Simulation summary

cubic MgAl2O4(100)/fcc Ni(100) stack by r²SCAN+rVV10 (remark: this method missed its lab check) → static permittivity of the film's bulk crystal along the normal 7.88, electronic permittivity of the film's bulk crystal along the normal 2.94
Br4I2Tl2U in C2/m by r²SCAN+U → electrons per atom (filled shells, I 5p) 5.2, band centre from the valence band top (filled shells, I 5p) -1.12 eV, electrons per atom (filled shells, Br 4p) 5.3, band centre from the valence band top (filled shells, Br 4p) -2.04 eV
Ca3CdF8 in Pm-3m by HSE06 → theoretical least direct gap 7.52 eV, theoretical band gap with spin-orbit coupling 7.32 eV
Ba2GeO4 in P21/c by r2SCAN → energy above hull 56 meV/atom, cohesive energy 5.42 eV/atom, density 4.95 g/cm³ [observed: Ba2GeO4 (orthorhombic, Pnma): density 5.71 g/cm³]